compound  space group  case  functional  remark  result
K3Tl2O4  C2/c  -  r2SCAN  -  potassium 3p occupation number per atom 5.9; occupied K 3p band center relative to the Fermi level -14.54 eV; thallium 6s occupation number per atom 1.0; occupied Tl 6s band center relative to the Fermi level -6.57 eV; thallium 6p occupation number per atom 0.8; occupied Tl 6p band center relative to the Fermi level -3.86 eV
AgCuPO4  P21/c  -  r²SCAN+rVV10  -  enthalpy of formation -1.53 eV atom⁻¹
Pb3Cd2O8  C2/m  -  HSE06  -  calculated Eg (direct) 1.46 eV; calculated Eg^SOC 1.48 eV; calculated lowest direct bandgap including spin-orbit interaction 1.48 eV
ordered MgSe₀.₅S₀.₅  R-3m  cobalt replacing magnesium  r²SCAN with HSE06 band edges  -  E(0/+) - E_VBM 0.38 eV; donor ionization energy (0/+) 2.51 eV; acceptor ionization energy (−/0) 1.89 eV; E_CBM - E(−/0) 1.01 eV
Co(OH)F  R3m  -  r²SCAN+U+rVV10  -  cobalt 3d occupation number per atom 7.2; occupied Co 3d band center relative to the valence band maximum -2.32 eV; oxygen 2p occupation number per atom 5.2; occupied O 2p band center relative to the valence band maximum -3.94 eV; hydrogen 1s occupation number per atom 0.3; occupied H 1s band center relative to the valence band maximum -6.84 eV
WTiIr2O8  Cmm2  +0.5% biaxial strain in the (100) plane  r2SCAN  -  calculated Eg^dir 0.883 eV
Ti8ON3  C2/m  -  r2SCAN  -  optical absorption per unit volume of a small spherical particle in water between 400 and 700 nm 15 μm²/μm³; optical absorption per unit volume of a small spherical particle in water between 700 and 1350 nm 5.3 μm²/μm³
Ag₂Ga₆Al  P-6m2  -  r2SCAN  -  unscreened free-carrier plasma energy ħω_p 9.38 eV; minimum unscreened plasma energy over polarizations 9.10 eV; lowest volume plasmon energy Ep 13.21 eV; localised surface plasmon Q factor (−ε1/ε2) for 633 nm light 2.6; opaque-surface solar absorptance α_sol 8 %; light transmittance τv of a 10 nm layer 10 %
MgCd₃Te₂S₂  Fmm2  -  PET-MAD-S 1.6 (machine-learned potential)  -  bulk modulus 46 GPa
ZnWO₄(111) grown on InNbO₄(11-1)  -  -  r²SCAN+rVV10 with HSE06 band edges  -  valence band offset ΔEv (positive if lower in InNbO₄) 0.18 eV; conduction band offset ΔEc (positive if lower in InNbO₄) -0.34 eV
Y₃Ni₆Ge₂  Im-3m  -  r2SCAN  -  L* 84; a* value -2; color parameter b* 16; colour coordinate C* (CIELAB) 16
Ba₆SnNb₄O₁₈  R-3m  tungsten replacing niobium, 6c site (0, 0, 0.45)  r²SCAN with HSE06 band edges  further charges may be stable  zero-phonon line for hole capture in charge state 0 3.93 eV; relaxation energy for hole capture in charge state 0 0.81 eV; mean phonon energy Eph for capture of a hole by the 0 charge state 79 meV; lower-bound Huang-Rhys factor for capture of a hole by the defect with charge 0 10.2; crossing-point barrier for nonradiative multiphonon hole capture by the center in charge state 0 3.03 eV; PL peak position for radiative hole capture by the 0 charge state 3.12 eV